## Ru3HfB in Pm-3m
DFT-r2SCAN results
CIE 1976 lightness: 72
redness (a*): 2
b* (CIELAB color): -8
CIE 1976 a,b chroma: 8

## PbSr6O8 in Fm-3m
DFT-HSE06 results
theoretical band-gap energy: 2.95 eV

## copper(II) sulfide (CuS) in F-43m
DFT-r2SCAN results
CIE 1976 lightness: 90
redness (a*): -5
b* (CIELAB color): 66
CIE 1976 a,b chroma: 66

## Ga2CdZnBa in Imm2
r2SCAN+SOC results
electronic DOS in a window of about ±0.2 eV centered on the Fermi energy: 0.388 states/eV per atom

## AgIrCa2N in P4/mmm, iridium-193 Mössbauer spectra
DFT-r2SCAN results
δIS (Ir, rel. to Ir metal): 1.40 mm/s

## LBO (lithium triborate) in Pna21
DFT-r2SCAN results
constant-volume specific heat capacity at 298 K: 0.969 J/(g K)

## CdCrO4 in Cmcm
DFT-r2SCAN results
bulk modulus: 59 GPa

## Ir2PaEu in Pmmn
DFT-r2SCAN results
ρλ along the worst axis: 46.7 ×10⁻¹⁶ Ω m²

## Pt5NbMg4 in P4/mmm
DFT-r2SCAN results
stiffness matrix element C11: 270 GPa
stiffness matrix element C12: 69.3 GPa
stiffness matrix element C13: 124 GPa
stiffness matrix element C33: 193 GPa
stiffness matrix element C44: 94.8 GPa
stiffness matrix element C66: 61.4 GPa

## CoBaGe in C2/m
DFT-r2SCAN results
ΔHf: -0.36 eV/atom

## Pm-3m SrHg(111) on P-3m1 CaMg2As2(0001)
r2SCAN+rVV10 results
remark: this method failed a lab check: work of separation
work of separation (WoS): 0.863 J/m2

## alpha-quartz silica in P3221, interstitial F atom complexed with a substitutional B impurity at the Si site
DFT-HSE06 results
remark: B_Si–F_i can rearrange into a lower defect; F_i can rearrange into a lower defect
binding energy of the complex for EF = Ev + Eg/2 (isolated defects minus complex): -1.20 eV